Computed values

ordered ZrSe1.5S1.5 (Pm) by r2SCAN+rVV10 => phonon entropy at 50 K 11.2 J/(mol K), phonon entropy at 100 K 38.8 J/(mol K), phonon entropy at 200 K 88.0 J/(mol K), phonon entropy at 298 K 122.8 J/(mol K), phonon entropy at 600 K 189.2 J/(mol K), phonon entropy at 1000 K 239.6 J/(mol K)
Mg2Au3Zn (P4/mmm) by DFT (r2SCAN) => energy above the convex hull 3 meV per atom, E_coh per atom 3.01 eV/atom, DOS at EF 0.25 per eV per atom, band value of the electronic specific heat coefficient 3.54 mJ/(mol K²), density ρ 11.59 g cm⁻³, SOC-corrected formation energy -0.493 eV/atom
La2CuGe6 (Amm2) by DFT (r2SCAN) => energy above the convex hull 68 meV per atom, E_coh per atom 4.38 eV/atom, DOS at EF 0.27 per eV per atom, band value of the electronic specific heat coefficient 5.76 mJ/(mol K²), density ρ 6.67 g cm⁻³
Ba3PbI2 (C2/c) by r2SCAN+rVV10 => energy above the convex hull 0.0 meV per atom, E_coh per atom 3.55 eV/atom, DOS at EF 0.06 per eV per atom, band value of the electronic specific heat coefficient 0.90 mJ/(mol K²), density ρ 5.34 g cm⁻³, SOC-corrected formation energy -1.443 eV/atom
W2AlNi (Pmm2) by PBEsol+DMFT => Sommerfeld coefficient γ 11.460 mJ/(mol K²)
V11Co (Immm) by PBEsol+DMFT => Sommerfeld coefficient γ 42.64 mJ/(mol K²)
CdTeSe (P213), element: Te by r2SCAN+rVV10, harmonic, at constant volume => r²SCAN-calculated harmonic lattice heat capacity Cv at 298 K 72.9 J/(mol K)
SrMo6S8 (R-3) by DFT (r2SCAN) => energy above the convex hull 0.0 meV per atom, E_coh per atom 5.00 eV/atom, DOS at EF 0.36 per eV per atom, band value of the electronic specific heat coefficient 12.9 mJ/(mol K²), density ρ 5.25 g cm⁻³
MnPd5Ag2 (I4/mmm) by DFT (r2SCAN) => energy above the convex hull 8 meV per atom, E_coh per atom 3.90 eV/atom, DOS at EF 0.71 per eV per atom, band value of the electronic specific heat coefficient 13.36 mJ/(mol K²), density ρ 10.79 g cm⁻³
La3AgGa3Ge2 (P-62m) by DFT (r2SCAN) => energy above the convex hull 141 meV per atom, E_coh per atom 4.10 eV/atom, DOS at EF 0.49 per eV per atom, band value of the electronic specific heat coefficient 10.35 mJ/(mol K²), density ρ 6.96 g cm⁻³
MnFePd4Ga2 (P4/mmm) by DFT (r2SCAN) => energy above the convex hull 59 meV per atom, E_coh per atom 4.23 eV/atom, DOS at EF 0.41 per eV per atom, band value of the electronic specific heat coefficient 7.76 mJ/(mol K²), density ρ 9.75 g cm⁻³
Mg2Zn3TeS4 (I-4m2) by r2SCAN, harmonic, at constant volume => r²SCAN-calculated harmonic lattice heat capacity Cv at 298 K 226 J/(mol K)
Mg17Ga12 (I-43m) by DFT (r2SCAN) => energy above the convex hull 52 meV per atom, E_coh per atom 2.29 eV/atom, DOS at EF 0.32 per eV per atom, band value of the electronic specific heat coefficient 21.8 mJ/(mol K²), density ρ 3.72 g cm⁻³
Ba3Zn2Ga9 (Immm) by DFT (r2SCAN) => energy above the convex hull 127 meV per atom, E_coh per atom 2.83 eV/atom, DOS at EF 0.39 per eV per atom, band value of the electronic specific heat coefficient 12.7 mJ/(mol K²), density ρ 6.11 g cm⁻³
BaMnGaF7 (C2/c) by r2SCAN+U => CV at 50 K 50 J/(mol K), CV at 100 K 112 J/(mol K), CV at 200 K 185 J/(mol K), CV at 298 K 215 J/(mol K), CV at 600 K 240 J/(mol K), CV at 1000 K 246 J/(mol K)
RhAu8 (I4/mmm) by DFT (r2SCAN) => energy above the convex hull 55 meV per atom, E_coh per atom 3.59 eV/atom, DOS at EF 0.50 per eV per atom, band value of the electronic specific heat coefficient 10.71 mJ/(mol K²), density ρ 18.12 g cm⁻³, SOC-corrected formation energy 0.047 eV/atom
Ca5Pd (Pnma) by DFT (r2SCAN) => energy above the convex hull 0.0 meV per atom, E_coh per atom 2.70 eV/atom, DOS at EF 0.74 per eV per atom, band value of the electronic specific heat coefficient 10.44 mJ/(mol K²), density ρ 2.38 g cm⁻³
ScTiSb (P4/nmm) by DFT (r2SCAN) => energy above the convex hull 0.0 meV per atom, E_coh per atom 4.57 eV/atom, DOS at EF 0.73 per eV per atom, band value of the electronic specific heat coefficient 5.19 mJ/(mol K²), density ρ 5.66 g cm⁻³, SOC-corrected formation energy -0.813 eV/atom
Sc4W2In3C3 (C2/c) by DFT (r2SCAN) => energy above the convex hull 0.0 meV per atom, E_coh per atom 5.74 eV/atom, DOS at EF 0.31 per eV per atom, band value of the electronic specific heat coefficient 8.6 mJ/(mol K²), density ρ 7.75 g cm⁻³, SOC-corrected formation energy -0.556 eV/atom
TiAg (Pmma), +2.4% (010) biaxial strain, out-of-plane dimension fixed by PBEsol+DMFT => Sommerfeld coefficient γ 13.286 mJ/(mol K²)
NbWAsP (Imm2) by PBEsol+DMFT => Sommerfeld coefficient γ 4.204 mJ/(mol K²)
SrRuPF(100) (P4/nmm), 14.0-Å-thick slab by PBEsol+DMFT => Sommerfeld coefficient γ 2.632 mJ/(mol K²)
CuGe3Se4 (Pmn21) by DFT (r2SCAN) => energy above the convex hull 124 meV per atom, E_coh per atom 3.34 eV/atom, DOS at EF 0.20 per eV per atom, band value of the electronic specific heat coefficient 3.68 mJ/(mol K²), density ρ 5.40 g cm⁻³
Ni3Ag2Cu2 (C2/m) by PBEsol+DMFT => Sommerfeld coefficient γ 23.121 mJ/(mol K²)